DFT results

We ran DFT (r2SCAN) on 3R-tantalum disulphide (wavelength: 633, thickness: 10) and found that its a* value is 3, its CIELAB b* is -8, its C* (CIE L*C*h) is 8, its solar absorptance of a flat surface is 70 %, its visible light transmittance of a film 10 nm thick is 72 % and its bandwidth of hyperbolic dispersion is 0.74 eV.
Experiment gives Fe2N (ζ, Pbcn) a saturation moment per atom of 0.033 μB. When epsilon-diiron nitride is calculated with DFT (r2SCAN), the magnetic moment per atom is 0.63 μ_B/atom.
When GdP (space group Fm-3m) is calculated with DFT (r2SCAN), the magnetic moment per atom is 0.00 μ_B/atom.
When TaPt (space group Pmma) is calculated with BEEF-vdW, the wavenumber of the lowest-lying optical phonon at the Brillouin zone centre (negative if imaginary) is 60.07 1/cm.
We ran DFT (PBEsol) on Cu2InAlO4 (space group P2/m, #10) ((100)-plane biaxial strain: +1%) and found that its mean atomic volume is 11.9 Å³ per atom.
When V5Al2C3 (space group R-3m, #166) is calculated with DFT (r2SCAN), the mean atomic volume is 11.3 Å³ per atom.
When the Hf2Au/InP(100) interface is calculated with r2SCAN with HSE06 band edges (remark: this method failed its lab check), the barrier height ΦBn is 0.30 eV and the barrier height ΦBp is 1.04 eV.
We ran r2SCAN+rVV10 on MgCdSn2As4 (space group I-4) and found that its shear modulus is 25 GPa and its modulus of elasticity is 65 GPa.
We ran r2SCAN+rVV10 on a-Zr0.53Ta0.35Y0.12O2.12 (remark: a learned potential made the glass) and found that its Cahill-Pohl lower limit to the thermal conductivity at 300 K is 0.91 W m-1 K-1, its high-temperature amorphous limit of thermal conductivity (Cahill–Pohl) is 1.0 W m-1 K-1, its longitudinal sound velocity vl is 4.85 km s⁻¹ and its shear wave velocity is 2.61 km s⁻¹.
We ran r2SCAN with HSE06 band edges on Br on Te's site in Nb3Sb2Te5 (space group I-43m) (site 12d at 0.25 0.5 0, in the growth that favours it most) and found that its E_form (EF at midgap) is 1.10 eV.
When BaFe2AmO5 (space group P4/mmm, #123) is calculated with hybrid DFT (HSE06), the maximum absolute site-projected moment within Am spheres is 5.54 Bohr magnetons, the maximum absolute site-projected moment within Fe spheres is 3.76 Bohr magnetons and the maximum absolute site-projected moment within O spheres is 0.20 Bohr magnetons.
When MgScGa2 (space group P4/mmm, #123) is calculated with HISS (remark: doubtful), the Fermi velocity averaged over the Fermi surface is 10.19 10⁵ m/s.
When NiTi2O5 (space group Cmcm, #63) is calculated with r2SCAN+U, the mean atomic volume is 11.3 Å³ per atom.
We ran DFT (r2SCAN) on SrCa(SO4)2 (space group P-3m1, #164) (remark: has imaginary modes) and found that its clamped-ion dielectric permittivity ε(∞) is 2.40, its refractive index is 1.55, its linear birefringence is 0.014, its sub-bandgap reflectance is 0.047, its electronic polarisability is 13.5 Å³ per formula unit and its wavenumber of the highest-lying longitudinal polar phonon is 1226 1/cm.
When amorphous silicon aluminum oxynitride (Al/(Si+Al) = 0.1, N/(N+O) = 0.9) is calculated with r2SCAN+rVV10 (remark: a learned potential made the glass), the phonon heat capacity Cv(500 K) in the harmonic approximation is 0.959 J/g·K and the phonon heat capacity Cv(600 K) in the harmonic approximation is 1.03 J/g·K.
We ran DFT (r2SCAN) on Na2Cu4S3 (space group C2/m, #12) and found that its mean Bader effective charge QB of Na is 0.86 e, its mean Bader effective charge QB of Cu is 0.37 e and its mean Bader effective charge QB of S is -1.07 e.
We ran r2SCAN+rVV10 shifted to the HSE06 gap on C12H8ClN3OS (space group P-1, #2) and found that its n∞ is 1.84, its clamped-ion dielectric permittivity ε(∞) is 3.40, its refractive index at a wavelength of 589 nm is 1.91, its birefringence in the long-wavelength limit is 0.303, its Δn at 589 nm is 0.356 and its νd is 16.
We ran DFT (r2SCAN) on pyrite-type palladium diarsenide and found that its 4d orbital population per Pd atom (occupied states) is 8.9, its barycentre of the filled part of the Pd 4d band referenced to the Fermi energy is -4.09 eV, its 4s orbital population per As atom (occupied states) is 1.7, its barycentre of the filled part of the As 4s band referenced to the Fermi energy is -11.00 eV, its 4p orbital population per As atom (occupied states) is 3.4 and its barycentre of the filled part of the As 4p band referenced to the Fermi energy is -3.43 eV.
When electron transport in magnesium zirconium trioxide (space group R-3, #148) is calculated with r2SCAN with spin–orbit coupling, the absolute Seebeck coefficient S(T = 600 K) at doping level N = 1e+18 cm⁻³ is -833 uV/K, the absolute Seebeck coefficient S(T = 600 K) at doping level N = 1e+19 cm⁻³ is -635 uV/K, the absolute Seebeck coefficient S(T = 600 K) at doping level N = 1e+20 cm⁻³ is -436 uV/K and the absolute Seebeck coefficient S(T = 600 K) at doping level N = 1e+21 cm⁻³ is -235 uV/K.
We ran r2SCAN with spin–orbit coupling on MnRhGe (space group P6_3/mmc, #194) and found that its magnetocrystalline anisotropy K is 2.03 MJ/m³, its magnetic anisotropy ΔE is 0.55 meV per magnetic atom, its μ₀H_a is 4.8 T, its dimensionless magnetic hardness (κ) is 1.52, its BH_max limit is 221 kJ/m³ and its spin magnetisation is 1.05 T.
When the (100) surface of perovskite calcium metastannate (terminated by 2 O, with Ca beneath) is calculated with DFT (r2SCAN), the computed surface electronic gap is 2.23 eV.
We ran HSE06 with spin–orbit coupling on mobile holes (h⁺) in Mg2ZrSnO6 (space group R3, #146) and found that its peak relaxation-time-normalized power factor at 300 K is 30 ×10¹⁰ W/(m K² s), its peak relaxation-time-normalized power factor at 600 K is 32 ×10¹⁰ W/(m K² s) and its peak relaxation-time-normalized power factor at 900 K is 32 ×10¹⁰ W/(m K² s).
When Li4BaAs2 (space group R-3m, #166) is calculated with PET-OMAD-S (machine-learned potential), the mean atomic volume is 20.2 Å³ per atom.
When the (103) surface of BaAl2Ge2 (space group I4/mmm, #139) is calculated with DFT (PBEsol), the work function Φ is 3.70 eV.
When Li3SbTe4 (space group I-42m, #121) is calculated with DFT (PBEsol) (remark: without LO-TO splitting), the ω_max(Γ) is 365 1/cm.
When ordered Ta0.5Nb0.5Mo3 (space group P4/mmm, #123) is calculated with DFT (r2SCAN), the computed energy gap is 0.00 eV.
When Rb2Ag2HfTe4 (space group C2/m, #12) ((001)-plane biaxial strain: -1%) is calculated with SOGGA, the computed energy gap is 0.00 eV.
When Sr3V5O12 (space group Ia-3d, #230) is calculated with r2SCAN+U, the stabilisation energy of spiral magnetic order with respect to the lowest-energy collinear order is 0.0 meV per magnetic atom, the fraction of the spin-twist energy cost canceled by competing exchange interactions is 15 %, the angle away from parallel or antiparallel alignment for the spiral's nearest rotating spins is 0.00 deg and the magnitude of the spin-spiral wave vector q is 0 ° per nm.
When LaPdCuAs2 (space group I-4m2) is calculated with DFT (r2SCAN), the optical reflectivity R at 450 nm is 43 %, the optical reflectivity R at 550 nm is 50 %, the optical reflectivity R at 633 nm is 51 % and the optical reflectivity R at 650 nm is 51 %.
We ran r2SCAN+D3(BJ) on C6Cl2As2S4 (space group P2_1/c, #14) and found that its mean atomic volume is 20.6 Å³ per atom.
We ran r2SCAN with HSE06 band edges on a vanadium dopant on a zirconium site in zirconium(IV) oxide (space group P4_2/nmc, #137) (remark: further charges may be stable) and found that its E_ZPL (hole capture, initial charge 0) is 2.86 eV, its reorganization energy for hole capture by the q = 0 defect is 1.09 eV, its mean phonon energy Eph for capture of a hole by the 0 charge state is 68 meV, its S (Huang–Rhys, lower bound) for h⁺ capture at q = 0 is 16.1, its classical barrier for nonradiative hole capture in charge state 0 is 0.72 eV and its peak emission energy Eem for hole capture at charge 0 (if radiative) is 1.77 eV.
When the Ti2Pd3/Si(110) interface is calculated with r2SCAN with HSE06 band edges (remark: this method failed its lab check), the barrier height ΦBn is 0.55 eV and the barrier height ΦBp is 0.57 eV.